{"formula": "NiAs-type TiSe", "xc": "r2SCAN", "formation enthalpy [eV/atom]": -1.25, "experiment": "TiSe (phase not stated): formation enthalpy = -222 kJ/mol (298.15 K, provisional value, uncertainty 42 kJ/mol, phase homogeneity range uncertain, calorimetry)"}
{"formula": "tetragonal NaGaGeSe₄", "sg": "I4̄, no. 82", "xc": "HSEsol", "formation enthalpy [eV/atom]": -0.70}
{"formula": "monoclinic ordered Ga₀.₆Al₀.₄As₀.₈P₀.₂", "sg": "Cm, no. 8", "xc": "PET-OMAD-S (machine-learned potential)", "formation enthalpy [eV/atom]": -0.37}
{"formula": "rhombohedral HgAsO₃", "sg": "R3, no. 146", "xc": "r2SCAN", "formation enthalpy [eV/atom]": -1.00}
{"formula": "orthorhombic FeSeS", "sg": "P2₁2₁2, no. 18", "case": "(2,2) superlattice", "xc": "PBEsol", "formation enthalpy [eV/atom]": -0.55}
{"formula": "orthorhombic CsCuZrSe₃", "sg": "Cmcm, no. 63", "xc": "r2SCAN+rVV10", "formation enthalpy [eV/atom]": -1.35}
{"formula": "cubic perovskite KCoF₃", "xc": "r2SCAN+U", "formation enthalpy [eV/atom]": -2.69}
{"formula": "tetragonal LiPGeO₄", "sg": "I4̄, no. 82", "xc": "WC", "formation enthalpy [eV/atom]": -1.95}
{"formula": "orthorhombic PSCl", "sg": "Ama2, no. 40", "xc": "r2SCAN+D4", "formation enthalpy [eV/atom]": -0.46}
{"formula": "rhombohedral YUAs₂", "sg": "R3̄m, no. 166", "xc": "r2SCAN", "formation enthalpy [eV/atom]": -1.52}
{"formula": "orthorhombic CuCNO", "sg": "Cmcm, no. 63", "xc": "r2SCAN+rVV10", "formation enthalpy [eV/atom]": 0.34}
{"formula": "rhombohedral Pb₂SnBr₆", "sg": "R3̄m, no. 166", "xc": "vdW-DF-cx", "formation enthalpy [eV/atom]": -0.83}
{"formula": "tetragonal SrHBr", "sg": "P4/nmm, no. 129", "xc": "HSE06+D3", "formation enthalpy [eV/atom]": -1.63}
{"formula": "tetragonal HoPt₄", "sg": "I4/m, no. 87", "xc": "r2SCAN", "formation enthalpy [eV/atom]": -0.74}